ScPtIn2 (Cmcm) | r²SCAN | N(EF) with SOC: 0.42 per eV per atom
amorphous 72HfO2–28WO3 (mol%) | r2SCAN+rVV10 (remark: a learned potential made the glass; this method failed its lab check; its conductivities tend to be low) | κAF at 600 K: 0.798 W m-1 K-1
Sc2AgAu (P4/mmm) | r²SCAN | closest Sc–Ag contact distance: 2.94 Å | closest Sc–Au contact distance: 2.94 Å
Co5Pd (P-3m1) | PBEsol | DOS within ~0.2 eV of EF: 1.092 states/eV per atom | spin polarization P close to the Fermi level: -70.56 % | polycrystalline shear modulus in the Voigt-Reuss-Hill approximation: 107.0 GPa | Young's modulus (Voigt–Reuss–Hill average): 278.0 GPa | stiffness matrix element C11: 404.6 GPa | stiffness matrix element C12: 157.4 GPa
SrMgNi(PO4)2 (P-1), for T = 600 K | r2SCAN+U | phonon thermal conductivity along the a axis: 1.9 W m-1 K-1 | lattice contribution to the b-axis thermal conductivity: 1.6 W m-1 K-1 | phonon thermal conductivity parallel to c: 1.5 W m-1 K-1
Mg2CdZnTe4 (P-4m2) | PBEsol | average volume per atom: 32.2 Å³/atom
SbTaO4 (Cmc21) | r²SCAN | heat of formation: -2.36 eV/atom
Sr5PdAg2 (Pbam) | r²SCAN | bulk resistivity times mean free path along the axis where the product is largest: 34.2 ×10⁻¹⁶ Ω m²
YAc(CN2)3 (R3) | r2SCAN shifted to the HSE06 gap | absorption threshold for vertical transitions at α = 1 μm⁻¹: 5.13 eV | theoretical absorption edge offset above Eg: 0.18 eV | absorption threshold for vertical transitions at α = 10 μm⁻¹: 5.19 eV | absorption coefficient at 589 nm from direct transitions: 0.00 per μm | ideal PCE at 0.5 μm absorber thickness (direct transitions only): 0.0 %
VW2Al (P42/mmc) | r²SCAN | bare intraband plasma frequency ħω_p: 2.47 eV | smallest principal Drude plasma energy ħω_p: 2.22 eV | lowest plasmon energy: 21.63 eV | solar-weighted absorptance of an optically thick sample: 39 % | daylight transmittance of a 10 nm film: 15 % | width of the energy range where the principal components of Re ε differ in sign: 0.00 eV
Y3Au2In (P4/mmm) | r²SCAN | bare intraband plasma frequency ħω_p: 4.29 eV | smallest principal Drude plasma energy ħω_p: 4.02 eV | lowest plasmon energy: 12.09 eV | plasmonic quality factor −ε1/ε2 at 633 nm: 0.14 | solar-weighted absorptance of an optically thick sample: 43 % | daylight transmittance of a 10 nm film: 31 %
amorphous Si0.72La0.28O0.429N0.954 | r2SCAN+rVV10 (remark: a learned potential made the glass) | high-frequency dielectric constant ε∞: 4.22 | static relative permittivity: 13.9
Cd3HgSe4 (Pmn21), gallium-on-mercury substitution (GaHg), 1 in every 4 substituted | HSE06 | theoretical max. energy gap near EF: 1.058 eV | theoretical gap between the highest occupied and lowest unoccupied levels: 0.000 eV
YLuPBiO8 (I-4m2) | r²SCAN | lowest ω_opt(Γ) (< 0 if imaginary): 37.99 cm^-1 | average high-frequency dielectric constant: 3.943 | orientationally averaged refractive index in the long-wavelength limit: 1.986
FeF6 (C2/c) | r2SCAN+U+rVV10 | mean-field ordering temperature: 94 K | Weiss constant θ: 94 K
Ba2Pt4Bi3Sb (P-4m2) | r2SCAN+rVV10 | closest Pt–Bi contact distance: 2.74 Å | closest Pt–Sb contact distance: 2.74 Å | closest Ba–Pt contact distance: 3.57 Å